CsK4Cl5 in Immm by mTASK -> theoretical minimum direct energy gap 9.357 eV
Ba4Zr3TiO12 in I4mm, Ba 3d5/2 core level by hybrid DFT (HSE06) -> BE relative to the VBM 773.14 eV
NbZr3C4 in Pmmm, on the lattice of NbTi3C4 by SCAN -> theoretical band gap 0.00 eV
CsRbMoO4 in P21/m by hybrid DFT (HSE06) -> theoretical direct gap Eg^dir 6.13 eV, theoretical band gap including spin-orbit coupling 6.12 eV